We ran r2SCAN+rVV10 shifted to the HSE06 gap on Fr2Cd2Te2S (C2/m) and found that its refractive index n for 589 nm light polarised almost normal to the a–b plane is 2.50, its refractive index n at 4° from [100] (λ = 589 nm) is 2.52 and its refractive index at 589 nm for light polarized along b is 2.67.
We ran r2SCAN with spin–orbit coupling on electrons in K3Ta3O6(BO3)2 (P-62m) and found that its maximum power factor per unit relaxation time (PF/τ) at 300 K is 4.8 ×10¹⁰ W/(m K² s), its maximum power factor per unit relaxation time (PF/τ) at 600 K is 14 ×10¹⁰ W/(m K² s) and its maximum power factor per unit relaxation time (PF/τ) at 900 K is 27 ×10¹⁰ W/(m K² s).
We ran r2SCAN+rVV10 on BaBiSb (P3m1) and found that its volume is 37.7 Å³/atom.
We ran DFT (PBEsol) on Mg3ZnCd2S4Se2 (P1) and found that its formation energy is -1.00 eV per atom.
When K4Cu4OCl10 (C2/c) is calculated with r2SCAN shifted to the HSE06 gap, the energy at which direct absorption first reaches 1 per micrometre is 3.06 eV, the calculated energy difference ΔE (absorption onset minus band gap) is 0.04 eV, the energy at which direct absorption first reaches 10 per micrometre is 3.35 eV, the α_dir(589 nm) is 0.00 per μm and the theoretical maximum power conversion efficiency of a 0.5 μm thick solar cell from direct absorption is 3.2 %.
We ran r2SCAN shifted to the HSE06 gap on K3AgPb2O6 (C2/m) and found that its calculated energy difference ΔE (absorption onset minus band gap) is 0.49 eV, its energy at which direct absorption first reaches 10 per micrometre is 3.45 eV, its α_dir(589 nm) is 1.4 per μm and its theoretical maximum power conversion efficiency of a 0.5 μm thick solar cell from direct absorption is 18.1 %.
We ran r2SCAN+U on NaAlVCl6 (P-31c) and found that its formation energy is -1.79 eV per atom.
We ran r2SCAN meta-GGA on NaLi12Ni4CuN6 (P-3m1) and found that its density is 3.05 g cm⁻³, its energy relative to competing phases is 29 meV atom⁻¹ and its cohesive energy (E_coh) is 3.34 eV per atom.